## MoNb4Ta2W5 (Cm, #8)
TM results
remark: doubtful: it includes the strain energy of another functional's geometry
TaNb2Mo3–TaNb2W3 mixing energy (P2/m endmembers as reference): -0.251 meV per atom